Calculated properties

formula; space group; theory; result
FrFeF6; R-3m; r2SCAN+U; total magnetic moment per atom 0.0 Bohr magnetons per atom
Y3Au4Ga7; C2/m; r²SCAN; "occupation n_4p per Ga atom 2.3; Ga 4p-band center vs. EF (occupied states) -3.53 eV"
La3FeAg; C2/m; r²SCAN; "elastic shear modulus 14.4 GPa; Young's modulus of elasticity 37.8 GPa; transverse contraction ratio 0.31; theoretical density 6.54 g/cm^3; inverse volume compressibility 33.3 GPa; universal anisotropy 0.17"
RbNaTcF6; P-31c; r²SCAN; "E_hull 24 meV/atom; cohesive energy (E_coh) 4.30 eV per atom; theoretical density 3.20 g/cm^3"
SrAlSiH; P3m1; r²SCAN; "stiffness coefficient c11 150 GPa; stiffness coefficient c12 39.6 GPa; stiffness coefficient c13 22.3 GPa; stiffness coefficient c33 71.8 GPa; stiffness coefficient c44 42.6 GPa; stiffness coefficient c14 -15.1 GPa"
EuCd2P2; P-3m1; r2SCAN+D4; average volume per atom 23 Å^3/atom
AgCa2GaS4; Pmn21; GGA-PBEsol; electron band mass 0.27 mₑ
RaGa2Po4; I422; r2SCAN+rVV10; electron band mass 0.21 mₑ